At the r2SCAN+rVV10 level, ordered Mg0.5Cd0.5Se (Pmc21, no. 26) shows a single-crystal elastic constant C44 of 13.4 GPa, a single-crystal elastic constant C55 of 13.4 GPa and a single-crystal elastic constant C66 of 14.6 GPa.

According to r2SCAN+rVV10, Na(110) deposited on rhenium diboride-type ReB2(10−10) has a work of separation of 1.78 J m-2, a min(W_sep, 2γ_metal) of 0.53 J m-2, a contact angle θ of 0 deg and an interfacial distance of 2.33 Å.

At the r2SCAN+rVV10 level, ordered Hg0.25Cd0.75Se (P-43m, no. 215) shows a Bader partial charge averaged over Hg sites of 0.44 e, a Bader partial charge averaged over Cd sites of 0.81 e and a Bader partial charge averaged over Se sites of -0.72 e.

According to r²SCAN, CoIrGe (Pnma, no. 62) has a bulk modulus K of 220 GPa.

According to r2SCAN+rVV10, BiN2F5 (Immm, no. 71) (remark: without LO-TO splitting) has a top zone-centre optical mode of 2414 cm-1.

According to r²SCAN, La2RhSn2 (C2/m, no. 12) has a DOS(E_F) of 0.44 per eV per atom.

According to r2SCAN+U, BaCr2PaO8 (P-1) has an energy above the ground-state hull of 196 meV per atom, a density ρ of 4.72 g/cm3 and a formation energy with SOC of -2.721 eV atom⁻¹.

According to r²SCAN, Sc3Zr2Al (Cmmm, no. 65) has a ΔE_f of -0.15 eV atom⁻¹.

According to r²SCAN, Sc4Ir3In (P4/mmm) has a Drude plasma frequency of 4.33 eV, an RMS Fermi velocity of 5.25 ×10⁵ m/s, a ρ_0λ product of 14.8 ×10⁻¹⁶ Ω m², a minimum plasma energy ħω_p of 3.71 eV, a max. plasma freq. of 5.35 eV and a figure of merit ρλ along the optimal transport axis of 10.9 ×10⁻¹⁶ Ω m².

At the r²SCAN level, ReTcO6 (Fm-3m, no. 225) shows a ΔE_f of -1.62 eV atom⁻¹.

At the r²SCAN level, MgPd2Au6 (P42/mnm, no. 136) shows a ρλ figure of merit along the worst transport axis of 15.1 ×10⁻¹⁶ Ω m².

At the r2SCAN with HSE06 band edges level, N on O's site in MgZn2O3 (Imm2) (site 4d at 0 0.17 0.75) shows a zero-phonon energy for hole capture at a centre of charge -1 of 2.14 eV, an E_rel (h⁺ capture at q = -1) of 0.60 eV, a mean phonon energy ħω for hole capture at q = -1 of 53 meV, a lower bound to the Huang-Rhys S factor for hole capture at a centre in charge state -1 of 11.4, a classical barrier ΔE_b for non-radiative hole capture in the -1 charge state of 0.97 eV and a luminescence band maximum for radiative capture of a hole by the defect with charge -1 of 1.53 eV.